formula, theory, remark, result
ZnTe(110)/AlF3(11-20) junction, r²SCAN+rVV10, -, interfacial work of separation 0.414 J/m²; shortest distance across the interface 2.05 Å; interface dipole (ID) -1.43 eV
AlN(10-10)/ZnSiN2(100) junction, r²SCAN+rVV10, -, interfacial work of separation 4.65 J/m²; shortest distance across the interface 1.78 Å; interface dipole (ID) -0.744 eV
Ti6O(0001)/K2S(111) junction, r²SCAN+rVV10, this method failed a lab check: work of separation, interfacial work of separation 0.646 J/m²
TiO2(101) [I4_1/amd]/Gd2Sn2O7(110) junction, r²SCAN+rVV10, -, interfacial work of separation 1.20 J/m²; shortest distance across the interface 1.93 Å; interface dipole (ID) 1.36 eV
P63/mmc VP(10-10) on Pmmn TaNi3(010), r²SCAN+rVV10, -, interfacial work of separation 4.61 J/m²; shortest distance across the interface 2.31 Å; contact potential across the interface 0.464 eV
MgO(100)/Sb2Se3(101) junction, r²SCAN+rVV10, -, interfacial work of separation 0.252 J/m²; shortest distance across the interface 2.93 Å; interface dipole (ID) 0.00575 eV
Ag(001)/S-terminated Ti2SC(0001), r²SCAN+rVV10, -, interfacial work of separation 1.66 J/m²; work of adhesion (limited to the metal's work of cohesion) 1.66 J/m²; wetting angle 74 deg; equilibrium interface separation d_eq 2.40 Å
Fm-3m Cu(100) on Pm-3m BaSnO3(100), r²SCAN+rVV10, this method failed a lab check: work of separation, interfacial work of separation 1.86 J/m²
ScPO4(100)/cubic GeTe(110) junction, r²SCAN+rVV10, -, interfacial work of separation 0.54 J/m²; shortest distance across the interface 2.30 Å; interface dipole (ID) 0.12 eV
Fm-3m Co2MnSi(110) on P42/mnm ZnF2(100), r²SCAN+rVV10, this method failed a lab check: work of separation, interfacial work of separation 0.735 J/m²